Computed values

scandium zirconium gallium carbide (Sc2ZrGaC) [P4/mmm, No. 123] / DFT (r2SCAN) / unscreened free-electron (Drude) plasma energy 3.18 eV / smallest principal Drude plasma energy ħω_p 2.90 eV / lowest volume plasmon energy Ep 0.81 eV / width of the transparency window above the plasmon 0.23 eV / percentage of solar radiation absorbed by an opaque slab 53 % / light transmittance τv of a 10 nm layer 18 %
potassium magnesium boride (KMgB4) [P6/mmm, No. 191], spin-orbit: if heavy / r²SCAN with the coupling to phonons / r2SCAN electronic specific heat coefficient γ, including any spin-orbit correction 6.02 mJ/(mol K²)
InGeTe3 [P-31m, No. 162], Sb replacing Te (Sb_Te) / r²SCAN+rVV10 with HSE06 band edges (remark: further charges may be stable) / emission FWHM at 300 K for electron capture in charge state 0 0.19 eV
magnesium scandium vanadium oxide (Mg2ScVO6) [R3, No. 146] / TM (remark: doubtful) / hole conductivity effective mass (directional harmonic mean) 3.344 m0
La3Ni8Al [R3m] / DFT (r2SCAN) / mean Bader atomic volume of lanthanum 19.1 Å3 / mean Bader atomic volume of nickel 14.1 Å3 / mean Bader atomic volume of aluminum 13.3 Å3
MgInGaSiO6 [R3] / DFT (r2SCAN) / V/N 9.9 Å3/atom
sodium neodymium scandium telluride (Na3NdSc2Te6) [C2/m, No. 12], vacancy on the Sc sublattice (V_Sc) / hybrid DFT (HSE06) (remark: 4f levels left out) / charge-state transition level (-/3-) referenced to the VBM 0.60 eV / charge-state transition level (-/3-) under the CBM 0.92 eV
magnesium zinc oxide (Mg2Zn3O5) [I-4m2, No. 119] / DFT (PBEsol) (remark: doubtful: two programs disagree under PBEsol) / lowest zone-center optical phonon frequency (negative if imaginary) 75.69 cm⁻¹